{"formula": "monoclinic I2MnO6", "sg": "P2_1, No. 4", "xc": "r²SCAN + spin-orbit coupling", "MCA constant [MJ/m³]": 0.21}
{"formula": "rhombohedral AlCr3Hf2", "sg": "R-3m, No. 166", "xc": "r²SCAN + spin-orbit coupling", "MCA constant [MJ/m³]": 2.77, "E_MAE [meV per magnetic atom]": 0.58}
{"formula": "ScMnCu4In2", "sg": "P4/mmm", "xc": "r²SCAN + spin-orbit coupling", "MCA constant [MJ/m³]": -0.10, "E_MAE [meV per magnetic atom]": -0.077, "μ₀M_spin [T]": 0.38}
{"formula": "orthorhombic AlMn3Ru4", "sg": "Pmmm, No. 47", "xc": "r²SCAN + spin-orbit coupling", "MCA constant [MJ/m³]": 1.78, "E_MAE [meV per magnetic atom]": 0.40, "anisotropy field [T]": 12, "magnetic hardness parameter κ": 4.08, "BH_max limit [kJ/m³]": 27, "μ₀M_spin [T]": 0.37}
{"formula": "monoclinic CuPt3Rh", "sg": "P2_1/m, No. 11", "xc": "r²SCAN + spin-orbit coupling", "MCA constant [MJ/m³]": 5.24, "E_MAE [meV per magnetic atom]": 2.4, "anisotropy field [T]": 55, "magnetic hardness parameter κ": 10.77, "BH_max limit [kJ/m³]": 11, "μ₀M_spin [T]": 0.24}
{"formula": "V4GeC2Sb", "sg": "P-6m2", "xc": "r²SCAN + spin-orbit coupling", "MCA constant [MJ/m³]": 0.16, "E_MAE [meV per magnetic atom]": 0.051, "μ₀M_spin [T]": 0.11}
{"formula": "triclinic CrF6In2", "sg": "P-1, No. 2", "xc": "r²SCAN + spin-orbit coupling", "MCA constant [MJ/m³]": 0.47, "E_MAE [meV per magnetic atom]": 0.40}
{"formula": "La3Co7Pd2", "sg": "R-3m", "xc": "r²SCAN + spin-orbit coupling", "MCA constant [MJ/m³]": 1.36, "E_MAE [meV per magnetic atom]": 0.24, "μ₀M_spin [T]": 0.10}
{"formula": "Mn2Pt3Cu3", "sg": "Pmmm", "xc": "r²SCAN + spin-orbit coupling", "MCA constant [MJ/m³]": 1.07, "E_MAE [meV per magnetic atom]": 0.37}
{"formula": "Cs2ReI5Br", "sg": "I4mm", "xc": "r²SCAN + spin-orbit coupling", "MCA constant [MJ/m³]": 0.27, "E_MAE [meV per magnetic atom]": 0.60}
{"formula": "rhombohedral Ga3GeMn4Rh8", "sg": "R-3m, No. 166", "xc": "r²SCAN + spin-orbit coupling", "MCA constant [MJ/m³]": 0.052, "E_MAE [meV per magnetic atom]": 0.018, "μ₀M_spin [T]": 0.95}
{"formula": "tetragonal As2FeNiSr", "sg": "I-4m2, No. 119", "xc": "r²SCAN + spin-orbit coupling", "MCA constant [MJ/m³]": -0.38, "E_MAE [meV per magnetic atom]": -0.22}